DFT results

- B2 HfCo: r2SCAN meta-GGA absorption cross section per unit volume of a small sphere in water from 400 to 700 nm 9.8 μm²/μm³, absorption cross section per unit volume of a small sphere in water from 700 to 1350 nm 8.1 μm²/μm³
- Co4InGe6 (No. 121): r2SCAN meta-GGA absorption cross section per unit volume of a small sphere in water from 400 to 700 nm 8.8 μm²/μm³, absorption cross section per unit volume of a small sphere in water from 700 to 1350 nm 5.5 μm²/μm³
- LaRhAl4 (No. 51): r2SCAN meta-GGA absorption cross section per unit volume of a small sphere in water from 400 to 700 nm 12 μm²/μm³, absorption cross section per unit volume of a small sphere in water from 700 to 1350 nm 2.9 μm²/μm³
- Mg4PdGa2 (No. 65): r2SCAN meta-GGA absorption cross section per unit volume of a small sphere in water from 400 to 700 nm 15 μm²/μm³, absorption cross section per unit volume of a small sphere in water from 700 to 1350 nm 3.6 μm²/μm³
- PtCu3 (I4/mmm): r2SCAN meta-GGA absorption cross section per unit volume of a small sphere in water from 400 to 700 nm 19 μm²/μm³, absorption cross section per unit volume of a small sphere in water from 700 to 1350 nm 4.7 μm²/μm³
- NbRu6In5 (No. 65): r2SCAN meta-GGA absorption cross section per unit volume of a small sphere in water from 400 to 700 nm 10 μm²/μm³, absorption cross section per unit volume of a small sphere in water from 700 to 1350 nm 7.2 μm²/μm³
- Rh6PtGa (C2/m): r2SCAN meta-GGA absorption cross section per unit volume of a small sphere in water from 400 to 700 nm 8.7 μm²/μm³, absorption cross section per unit volume of a small sphere in water from 700 to 1350 nm 1.7 μm²/μm³
- RhPd2Al3 (No. 164): r2SCAN meta-GGA absorption cross section per unit volume of a small sphere in water from 400 to 700 nm 31 μm²/μm³, absorption cross section per unit volume of a small sphere in water from 700 to 1350 nm 4.9 μm²/μm³